r2SCAN+rVV10 predicts that AlInP2S8 (P222, no. 16) has a volume of 27.1 Å³/atom.

r2SCAN gives In2SrGeSi (P3m1, no. 156) an elastic constant (C11) of 106 GPa, an elastic constant (C12) of 28.6 GPa, an elastic constant (C13) of 26.9 GPa, an elastic constant (C33) of 76.3 GPa, an elastic constant (C44) of 23.5 GPa and an elastic constant (C14) of 2.1 GPa.

r2SCAN with HSE06's shift gives amorphous 80.2SiO2-19.8B2O3 (mol%) (remark: a learned potential made the glass) a calculated Tauc gap of 8.303 eV and a refractive index at 633 nm of 1.458.

HSE12s predicts that CoIn2 (Fddd) (at 10 GPa) has a calculated band gap of 0.00 eV.

r2SCAN+rVV10 gives Au2BaSb2 (P21/m, no. 11) an electrons per atom (filled shells, Sb 5p) of 3.9 and a band centre from the Fermi level (filled shells, Sb 5p) of -3.28 eV.

PBEsol predicts that Na2TlBr3 (Immm) has a static permittivity of 12.0.

r2SCAN predicts that Hg2AgZr5 (P-4m2, no. 115) has a density of 9.42 g/cm³, an energy above competing phases of 96 meV/atom, a cohesive energy of 4.13 eV/atom and a states at Fermi level of 0.75 per eV per atom.

r2SCAN+rVV10 gives ilmenite-type SnTiO3 (R-3, no. 148) a volume of 15.2 Å³/atom.

r2SCAN+U predicts that VBaAs2O8 (P21/c, no. 14) (at 600 K) has a frequency below which heat is carried (50%) of 39 cm-1 and a frequency below which heat is carried (90%) of 356 cm-1.

r2SCAN predicts that ZnHf5Sb3 (P63/mcm, no. 193) has a resistivity times mean free path along worst axis of 27.7 ×10⁻¹⁶ Ω m².

r2SCAN gives ZnPtIrO6 (P-31c) a vibrational free energy (50 K) of 70 meV/atom, a vibrational free energy (100 K) of 68 meV/atom, a vibrational free energy (200 K) of 59 meV/atom, a vibrational free energy (298 K) of 43 meV/atom, a vibrational free energy (600 K) of -42 meV/atom and a vibrational free energy (1000 K) of -209 meV/atom.

r2SCAN predicts that CaMgAsO4F (C2/c) (at 8 GPa) has a lowest optical phonon at the zone centre (negative if imaginary) of 58.30 cm⁻¹, a mean electronic relative permittivity of 2.873 and a long-wavelength refractive index (mean over directions) of 1.695. As measured, CaMgAsO4F (tilasite, C2/c) at ambient pressure has a refractive index of 1.66 (single crystal, at 589 nm, single listed index).

r2SCAN gives ScCoB2 (Pnma) a permittivity at 633 nm (ε1) of 6.4 and a permittivity at 633 nm (ε2) of 17.

HSE06 gives Nb2TaB6 (R-3m, no. 166) a volume of 9.1 Å³/atom.

r2SCAN predicts that La2Pt3CuSi4 (P-4m2) has a states at the Fermi level per eV per atom of its element (La 5d) of 0.59, a states at the Fermi level per eV per atom of its element (La 4f) of 0.092, a states at the Fermi level per eV per atom of its element (Pt 5d) of 0.21, a states at the Fermi level per eV per atom of its element (Cu 3d) of 0.13 and a states at the Fermi level per eV per atom of its element (Si 3p) of 0.33.

r2SCAN + SOC gives Cu2SiSeS2 (Imm2, no. 44) (remark: The undoped crystal's own electrons and holes change the coefficient by 10 μV/K or more up to 10¹⁹ per cm³ at 600 K and up to 10²⁰ at 900 K, and the second set's often at heavier doping and lower temperature too. Those values, of which some even have their sign reversed, hang on the gap, and on giving electrons and holes the same relaxation time. r2SCAN usually makes a gap too narrow. HSE06 gives these bands a gap of 1.26 eV) a undoped conductivity over relaxation time (a, 300 K) of 0.00060 ×10¹⁸ per Ω m s, a undoped conductivity over relaxation time (a, 600 K) of 0.21 ×10¹⁸ per Ω m s, a undoped conductivity over relaxation time (a, 900 K) of 1.9 ×10¹⁸ per Ω m s, a undoped conductivity over relaxation time (b, 300 K) of 9.2e-05 ×10¹⁸ per Ω m s, a undoped conductivity over relaxation time (b, 600 K) of 0.026 ×10¹⁸ per Ω m s and a undoped conductivity over relaxation time (b, 900 K) of 0.20 ×10¹⁸ per Ω m s.